- AlAu<sub>2</sub>Y<sub>3</sub> [P4/mmm, tetragonal]: mBEEF unit cell volume 139.0 Å³, number of formula units Z 1
- TlHgBr3 [Pnma]: r2SCAN+rVV10 unit cell volume (Z = 4) 632.4 Å³, volume per atom 31.62 Å³
- ordered PdIrSi<sub>0.75</sub>Ge<sub>0.25</sub> [I4mm, tetragonal]: HISS cell volume (24 atoms) 359.9 Å³
- α2-GaTi<sub>3</sub>: DFT (LDA) volume of the unit cell 122.3 Å³, number of atoms in the cell 8
- Ir<sub>2</sub>W<sub>5</sub>B<sub>14</sub> [P2<sub>1</sub>/m, monoclinic]: DFT-r2SCAN unit-cell volume (42 atoms) 393.5 Å³
- Ir<sub>3</sub>Mg [I4/mmm, tetragonal]: DFT-r2SCAN volume of the unit cell (8 atoms) 115.1 Å³
- ordered In<sub>0.5</sub>Ga<sub>0.5</sub>As<sub>0.5</sub>Sb<sub>0.5</sub> [Pm, monoclinic]: SevenNet-0 (machine-learned potential) cell volume (12 atoms) 357.8 Å³
- HgCdBeS<sub>3</sub> [P3m1, trigonal]: DFT-PBEsol conventional cell volume 127.5 Å³, number of formula units Z 1